Simulation summary

When Ni3Sn4 on Si(110) is calculated with r2SCAN with HSE06 band edges (remark: this method failed its lab check), the electron barrier is 0.55 eV and the hole barrier is 0.56 eV.
When Fm-3m ZrB12(100) on a Pna2_1 MgSiN2(010) substrate, fit 2 is calculated with r2SCAN+rVV10 with HSE06 band edges (remark: this method failed a lab check: a barrier's change between two metals on one substrate), the electron barrier is 2.49 eV and the hole barrier is 3.10 eV.
We ran r2SCAN+rVV10 with HSE06 band edges on Ir(001) on GeO2(110) (rutile structure) and found that its electron barrier is 1.07 eV.
We ran r2SCAN+rVV10 with HSE06 band edges on I4/mmm MoSi2(110) on an Immm Sr2PdO3(001) substrate (remark: this method failed a lab check: a barrier's change between two metals on one substrate) and found that its electron barrier is 0.488 eV and its hole barrier is 1.54 eV.
When amorphous MgZrO3 on 4H-SiC is calculated with r2SCAN with hybrid band edges (remark: a learned potential made the glass; this method failed a lab check: barrier for electrons), the electron barrier is 0.453 eV.
We ran r2SCAN with HSE06 band edges on Ni2Ge on In2AsP(001) (remark: this method failed a lab check: a barrier's change between two contacts on one III–V crystal; this method failed a lab check: a barrier's change between two nitrides or other such compounds on Si or Ge) and found that its electron barrier is 0.04 eV and its hole barrier is 0.71 eV.
When Rh(111)/V2O5(001) (shcherbinaite type) is calculated with r2SCAN+rVV10 with HSE06 band edges, the electron barrier is 0.53 eV.
When amorphous Si0.7P0.3O2.15 on GaN is calculated with r2SCAN with hybrid band edges (remark: a learned potential made the glass; this method failed a lab check: barrier for electrons), the electron barrier is 4.38 eV.
When P6_3/mmc Mg(0001) on a F-43m ScPtSb(110) substrate is calculated with r2SCAN+rVV10 with HSE06 band edges (remark: this method failed a lab check: a barrier's change between two metals on one substrate), the electron barrier is 0.636 eV and the hole barrier is 0.141 eV.
We ran r2SCAN+rVV10 with HSE06 band edges on Pm-3m YMg(100) on an I-42d CdGeAs2(100) substrate (remark: this method failed a lab check: a barrier's change between two metals on one substrate) and found that its electron barrier is -0.0479 eV and its hole barrier is 0.502 eV.
When a 4H-SiC channel with an amorphous Al0.8Nd0.2O1.5 dielectric is calculated with r2SCAN with hybrid band edges (remark: a learned potential made the glass; this method failed a lab check: barrier for electrons; 4f levels left out), the electron barrier is 0.90 eV.
We ran r2SCAN+rVV10 with HSE06 band edges on Pt3Sn(111)/Nb2O5(110) (B-type pentoxide type) and found that its electron barrier is 1.53 eV.
When Ni3Si on Si(110), with segregated Ga is calculated with r2SCAN with HSE06 band edges (remark: this method failed its lab check), the electron barrier is 0.57 eV and the hole barrier is 0.55 eV.
When Ti2CCl2/1L-α-In2Se3 (tetrahedral In down) is calculated with r2SCAN+rVV10 with HSE06 band edges (remark: this method failed a lab check: a barrier's change between two contacts, against spectra), the electron barrier is 0.73 eV and the hole barrier is 0.808 eV.
When a GaN channel with an amorphous Ta0.8Zn0.2O2.2 dielectric is calculated with r2SCAN with hybrid band edges (remark: a learned potential made the glass; this method failed a lab check: barrier for electrons), the electron barrier is 1.457 eV.
We ran r2SCAN with HSE06 band edges on Sc deposited on SiGe(110) and found that its electron barrier is 0.458 eV and its hole barrier is 0.576 eV.